According to r²SCAN+U+rVV10, KMnAcCl6 (P-31c) has a calculated band gap of 4.80 eV.

According to r2SCAN, CoIr5Al6 (Cmmm) has a N(EF) of 0.17 per eV per atom.

At the r²SCAN+rVV10 level, RuC4O4I2 (C2/c) shows a Ru 4d orbital occupancy per atom of 7.0, a centre of gravity of the occupied Ru 4d states with respect to the top of the valence band of -3.63 eV, a C 2p orbital occupancy per atom of 2.1, a centre of gravity of the occupied C 2p states with respect to the top of the valence band of -6.55 eV, an O 2p orbital occupancy per atom of 4.3 and a centre of gravity of the occupied O 2p states with respect to the top of the valence band of -6.78 eV.

At the r2SCAN level, AuAl5S8 (F-43m) (at 600 K) shows a cubic-to-harmonic force ratio in percent at classical thermal displacements of 23, a % of heat-carrying phonon scattering from 4ph processes of 17 and a 100 × κC/(κP + κC) of 38.